DFT results

crystal; symmetry; functional; result
CaTi2Pt2; I4/mmm; HSEsol; unit cell volume (Z = 2) 195.1 Å³
zinc-blende GaP; F-43m; PET-OMAD-S+D3(BJ) (machine-learned potential); cell volume V (8 atoms) 156.4 Å³
AlRhPdTa; I4/mmm; PET-OMAD-S (machine-learned potential); "unit cell volume (16 atoms) 232.2 Å³; volume per atom 14.51 Å³"
Ga2In5PSb6; R3m; vdW-DF2; unit cell volume (hexagonal axes, Z = 3) 1528 Å³
Sc5Li4Po6Te4; P-3m1; r²SCAN+rVV10; "cell volume V 525.5 Å³; number of atoms in the cell 19"
Pb5S2Se3; C2/m; DFT-r2SCAN; "unit-cell volume 566.3 Å³; number of formula units Z 2"
RbCsGeBr3I3; C2; PET-OMAD-S (machine-learned potential); "cell volume V 652.3 Å³; number of atoms in the cell 18"
full-Heusler SnPd2Y; -; HSEsol; "cell volume V 298.6 Å³; number of atoms in the cell 16"
B6N5P; Amm2; GFN1-xTB (tight binding); "volume of the unit cell 232.2 Å³; number of atoms in the cell 24"
Ga2CoGe; P42/mnm; DFT-r2SCAN; "unit cell volume 248.8 Å³; number of atoms in the cell 16"
SrLa2S2F4; I4/mmm; DFT-r2SCAN; "conventional cell volume (18 atoms) 325.8 Å³; volume per atom 18.10 Å³"
Rb5Fr3H8; R-3m; r²SCAN+rVV10; "volume of the conventional unit cell (hexagonal axes, 48 atoms) 1384 Å³; volume per atom 28.83 Å³"
InScN2; P2/m; DFT-PBEsol; unit cell volume (12 atoms) 142.1 Å³
Sc2Si3Ge; R-3m; DFT-HSE06; unit cell volume (hexagonal axes, 18 atoms) 302.4 Å³
Ag3InO2; R-3m; r²SCAN+D3(BJ)-ATM; "conventional cell volume (hexagonal axes) 335.3 Å³; number of formula units Z 3"
USF; P4/nmm; DFT-r2SCAN; volume of the unit cell (6 atoms) 108.8 Å³
ZrNi2Ge2; I4/mmm; SCAN; volume of the unit cell (Z = 2) 144.6 Å³
Ga2CdS4; Cccm; DFT-PBEsol; "conventional cell volume 575.9 Å³; number of formula units Z 4"
Sn4Mn; Im-3m; MACE-MPA-0 (machine-learned potential); "unit cell volume (10 atoms) 250.8 Å³; volume per atom 25.08 Å³"
rutile-type CrO2; -; SevenNet-0 (machine-learned potential); "unit cell volume 60.29 Å³; number of formula units Z 2; volume per atom 10.05 Å³"
Zr3CaS6; C2/m; r²SCAN+rVV10; unit cell volume (20 atoms) 453.2 Å³
Mg2SeTe; P3m1; PET-OMAD-S (machine-learned potential); cell volume V (4 atoms) 118.3 Å³
VNbLu2O8; I-4m2; DFT-PBEsol; "unit cell volume 319.4 Å³; number of atoms in the cell 24"
GaSbSe; Pnma; r²SCAN+rVV10; volume of the unit cell (12 atoms) 318.6 Å³
N; P42/mnm; SCAN+rVV10; "unit cell volume 72.38 Å³; number of atoms in the cell 4"
RbCd4P2As; P4/mmm; DFT-PBEsol; "unit cell volume 201.4 Å³; number of formula units Z 1; volume per atom 25.18 Å³"
Ga2Ta5As; Fmmm; r²SCAN+rVV10; unit cell volume (64 atoms) 1046 Å³
Al2InSc2N5; Imm2; DFT-PBEsol; "conventional cell volume (20 atoms) 207.1 Å³; volume per atom 10.35 Å³"
AlB2-type ZrB2; P6/mmm; PET-OMat-S (machine-learned potential); "unit cell volume 30.89 Å³; number of formula units Z 1"
3R-NbSe2; -; PBE+D3(BJ); "conventional cell volume (hexagonal axes, 9 atoms) 187.7 Å³; volume per atom 20.85 Å³"
Pb2Ag5O6; P-31m; DFT-PBEsol; "unit cell volume 194.7 Å³; number of atoms in the cell 13"
In2Cu2Ni2TiHf; I-4; BEEF-vdW; "unit cell volume 523.0 Å³; number of formula units Z 4; volume per atom 16.34 Å³"